Computed values

ZnAl2S4 (I-4) by r²SCAN, harmonic, at constant volume -> C<sub>v</sub> (r2SCAN, harmonic, T = 298 K) 148.4 J/(mol K)
lutetium palladium silicide LuPd<sub>2</sub>Si<sub>2</sub> (I4/mmm) by DFT (PBEsol) -> min. optical phonon freq. at Γ (imag. as negative) 101.1 cm^-1, mean coefficient of linear thermal expansion at room temperature 10.91 10⁻⁶/K, mode-averaged Grüneisen parameter at room temperature 2.008, constant-pressure heat capacity (Cp) at room temperature 117.45 J/(mol K), absolute entropy at 298.15 K 161.65 J/(mol K)
Y<sub>2</sub>PSe (I4<sub>1</sub>/amd) by PBEsol, quasi-harmonic to first order, at constant pressure -> PBEsol specific heat at constant pressure at room temperature 95.2 J/(mol K)
Li-Tl compound Li<sub>3</sub>Tl<sub>7</sub> (P6<sub>3</sub>mc) by PBEsol, quasi-harmonic to first order, at constant pressure, with the electrons' part, if any -> PBEsol specific heat at constant pressure at room temperature 256 J/(mol K)
vanadium dihydride (VH2) (Fm-3m), element: H by a learned potential, harmonic, on a structure that the potential relaxed and DFT didn't -> ω<sub>upper</sub>/ω<sub>lower</sub> of the lowest phonon gap (MLIP, 1 if none) 3.89, zero-point energy from a machine-learned potential 179.5 meV/atom, vibrational contribution to the entropy at T = 298 K (ML potential) 26.1 J/(mol K), H phonon band center (MLIP) 1330 cm^-1, one-dimensional root-mean-square displacement of hydrogen at 298 K (MLIP) 0.122 Å
barium aluminum telluride BaAl<sub>2</sub>Te<sub>4</sub> (C222), element: Ba by PET-OMAD, harmonic (on a structure that the potential relaxed and DFT didn't) -> ω<sub>upper</sub>/ω<sub>lower</sub> of the lowest phonon gap (MLIP, 1 if none) 1.14, zero-point energy from a machine-learned potential 25.4 meV/atom, vibrational contribution to the entropy at T = 298 K (ML potential) 303.1 J/(mol K), harmonic vibrational heat capacity at T = 298 K using a machine-learning force field (MLFF) 165.2 J/(mol K), Ba phonon band center (MLIP) 64 cm^-1, one-dimensional root-mean-square displacement of barium at 298 K (MLIP) 0.148 Å
rock-salt rubidium bromide (RbBr) by DFT (PBEsol) -> mean coefficient of linear thermal expansion at room temperature 38.42 10⁻⁶/K, mode-averaged Grüneisen parameter at room temperature 1.567, constant-pressure heat capacity (Cp) at room temperature 52.08 J/(mol K), absolute entropy at 298.15 K 108.18 J/(mol K) [measured: linear thermal expansion coefficient = 38 10⁻⁶/K (NaCl type), Grüneisen parameter = 1.47 (300 K), heat capacity = 12.68 cal/(mol K) (298 K), standard entropy = 25.88 cal/(mol K) (298 K)]
rock-salt strontia (SrO) by DFT (PBEsol) -> mean coefficient of linear thermal expansion at room temperature 12.83 10⁻⁶/K, mode-averaged Grüneisen parameter at room temperature 1.634, constant-pressure heat capacity (Cp) at room temperature 45.78 J/(mol K), absolute entropy at 298.15 K 54.86 J/(mol K) [measured: linear thermal expansion coefficient = 13.7 10⁻⁶/K, Grüneisen parameter = 1.694 (rock salt, 298 K, thermodynamic, from expansion, bulk modulus and heat capacity), heat capacity = 10.67 cal/(mol K) (298 K), standard entropy = 54.4 J/(mol K) (298 K)]
magnesium lead selenide Mg<sub>3</sub>PbSe<sub>4</sub> (Pm-3m) by DFT (PBEsol) -> mean coefficient of linear thermal expansion at room temperature 21.42 10⁻⁶/K, mode-averaged Grüneisen parameter at room temperature 2.211, constant-pressure heat capacity (Cp) at room temperature 200.96 J/(mol K), absolute entropy at 298.15 K 315.28 J/(mol K)
Pb3ScF9 (R-3) by a learned potential, harmonic, on a structure that the potential relaxed and DFT didn't -> ω<sub>upper</sub>/ω<sub>lower</sub> of the lowest phonon gap (MLIP, 1 if none) 1.11, zero-point energy from a machine-learned potential 38.3 meV/atom, vibrational contribution to the entropy at T = 298 K (ML potential) 426 J/(mol K)
PrCu2In (Fm-3m) by PBEsol, harmonic, at constant volume -> harmonic C<sub>v</sub>(298 K) from PBEsol 97.2 J/(mol K)
lanthanum nitride (LaN) (P6<sub>3</sub>mc) by PET-OMat, harmonic, at constant volume, on a structure that the potential relaxed and DFT didn't -> harmonic vibrational heat capacity at T = 298 K using a machine-learning force field (MLFF) 43.8 J/(mol K) [measured: LaN (Fm-3m): heat capacity = 11.487 cal/(mol K) (293 K)]
zinc-blende ZnS (F-43m) by PET-OMAD-S (machine-learned potential) -> mean coefficient of linear thermal expansion at room temperature 6.286 10⁻⁶/K, mode-averaged Grüneisen parameter at room temperature 0.736, constant-pressure heat capacity (Cp) at room temperature 45.22 J/(mol K), absolute entropy at 298.15 K 58.80 J/(mol K) [measured: linear thermal expansion coefficient = 6.8 10⁻⁶/K (cubic, 300 K), Grüneisen parameter = -0.14 (zincblende, low-temperature limit, from thermal expansion), heat capacity = 46.12 J/(mol K) (sphalerite), standard entropy = 57.7 J/(mol K) (298 K, more stable of two crystalline forms)]
Hf<sub>4</sub>CN<sub>3</sub> (Pm-3m) by DFT (PBEsol) -> mean coefficient of linear thermal expansion at room temperature 5.822 10⁻⁶/K, mode-averaged Grüneisen parameter at room temperature 1.766, constant-pressure heat capacity (Cp) at room temperature 157.52 J/(mol K), absolute entropy at 298.15 K 167.68 J/(mol K)
BiPd2O4 (I41/a) by a learned potential, quasi-harmonic to first order, at constant pressure, on a structure that the potential relaxed and DFT didn't -> heat capacity at constant pressure at 300 K by a learned potential 140.7 J/(mol K)
Na<sub>2</sub>In<sub>2</sub>Se<sub>3</sub>S (Cm) by DFT (PBEsol) -> mean coefficient of linear thermal expansion at room temperature 20.09 10⁻⁶/K, mode-averaged Grüneisen parameter at room temperature 1.498, constant-pressure heat capacity (Cp) at room temperature 197.04 J/(mol K), absolute entropy at 298.15 K 307.20 J/(mol K)
antiperovskite Sr3SnO (Pm-3m) by PET-OMAD, quasi-harmonic to first order, at constant pressure, on a structure that the potential relaxed and DFT didn't -> heat capacity at constant pressure at 300 K by a learned potential 122.5 J/(mol K)
Mg8PbSi3 (Pm-3m) by DFT (PBEsol) -> mean coefficient of linear thermal expansion at room temperature 14.96 10⁻⁶/K, mode-averaged Grüneisen parameter at room temperature 1.379, constant-pressure heat capacity (Cp) at room temperature 279.5 J/(mol K), absolute entropy at 298.15 K 344.8 J/(mol K)
hexagonal close-packed rhenium (Re), at 4 GPa by DFT (PBEsol) -> min. optical phonon freq. at Γ (imag. as negative) 91.49 cm^-1, mean coefficient of linear thermal expansion at room temperature 5.203 10⁻⁶/K, linear thermal expansion coefficient perpendicular to the c axis at room temperature 5.619 10⁻⁶/K, linear thermal expansion coefficient parallel to the c axis at room temperature 4.373 10⁻⁶/K, mode-averaged Grüneisen parameter at room temperature 2.320, constant-pressure heat capacity (Cp) at room temperature 24.75 J/(mol K) [measured: Re (P63/mmc) at ambient pressure: linear thermal expansion coefficient = 6.25 10⁻⁶/K (along c, 293 to 1200 K), Grüneisen parameter = 2.44, heat capacity = 25.3 J/(mol K) (300 K); Re (hcp (A3), P63/mmc) at ambient pressure: linear thermal expansion coefficient = 6.7 10⁻⁶/K (in the basal plane, 293 to 773 K); Re (hcp, P63/mmc) at ambient pressure: linear thermal expansion coefficient = 6.8 10⁻⁶/K]
Pd-Ga compound PdGa (P2<sub>1</sub>3) by PET-OMAD-S (machine-learned potential) -> min. optical phonon freq. at Γ (imag. as negative) 93.82 cm^-1, mean coefficient of linear thermal expansion at room temperature 14.31 10⁻⁶/K, mode-averaged Grüneisen parameter at room temperature 2.236, constant-pressure heat capacity (Cp) at room temperature 49.18 J/(mol K), absolute entropy at 298.15 K 73.06 J/(mol K)
RbLa<sub>2</sub>CuTeSe<sub>3</sub> (Cmcm), element: Cu by a learned potential, harmonic, at constant volume, on a structure that the potential relaxed and DFT didn't -> harmonic vibrational heat capacity at T = 298 K using a machine-learning force field (MLFF) 194.4 J/(mol K)
cesium cadmium phosphide CsCdP (Cmcm) by a learned potential, harmonic, at constant volume, on a structure that the potential relaxed and DFT didn't -> harmonic vibrational heat capacity at T = 298 K using a machine-learning force field (MLFF) 71.4 J/(mol K)
cadmium tin fluoride CdSnF<sub>6</sub> (R-3) by DFT (PBEsol) -> min. optical phonon freq. at Γ (imag. as negative) 97.48 cm^-1, mean coefficient of linear thermal expansion at room temperature 29.58 10⁻⁶/K, mode-averaged Grüneisen parameter at room temperature 0.440, constant-pressure heat capacity (Cp) at room temperature 172.72 J/(mol K), absolute entropy at 298.15 K 228.08 J/(mol K)
magnesium iridium germanide MgIrGe (Pnma) by a learned potential, quasi-harmonic to first order, at constant pressure, on a structure that the potential relaxed and DFT didn't -> heat capacity at constant pressure at 300 K by a learned potential 71.1 J/(mol K)